DFT results

Task: estimate the DFT-r2SCAN result for Ca3Ga3Al (space group C2/m).
Answer: unit cell volume (28 atoms) 677.6 Å³ and volume per atom 24.20 Å³